First-principles data

* Sr₆Ca₂CoFe₇O₂₄ (Cmm2): r2SCAN+U D(EF) 0.10 per eV per atom
* YCuP₂ (P4/nmm): r²SCAN D(EF) 0.22 per eV per atom
* SrCu₂Si (Cmcm): r²SCAN D(EF) 0.46 per eV per atom
* ZrTi3N4 (Pm-3m): r²SCAN D(EF) 0.41 per eV per atom
* HfZrAs₂Te₂ (Imm2): r²SCAN D(EF) 0.12 per eV per atom
* Y₂Mg₃Zn₂ (C2/m): r²SCAN D(EF) 0.74 per eV per atom
* Ba2In3Ga4Al (P-4m2): r²SCAN D(EF) 0.25 per eV per atom
* La₂RuCu (P2₁/m): r²SCAN D(EF) 0.57 per eV per atom
* CaPd₂Zn₃ (P6/mmm): r²SCAN D(EF) 0.39 per eV per atom
* LaAgGa (Pmma): r²SCAN D(EF) 0.64 per eV per atom
* Sc₄Rh (I4/m): r²SCAN D(EF) 0.79 per eV per atom
* Ca₄Au₅Si₂ (P2/m): r²SCAN D(EF) 0.38 per eV per atom
* Ba₄Bi₃MnO₁₂ (Im3̄m): r²SCAN D(EF) 0.047 per eV per atom
* La₄Bi₂PS (Imma): r2SCAN+rVV10 D(EF) 0.36 per eV per atom
* LaYMn₄Ge₄ (P4/mmm): r²SCAN D(EF) 0.48 per eV per atom
* CaNiPtGe₂ (I4̄m2): r²SCAN D(EF) 0.57 per eV per atom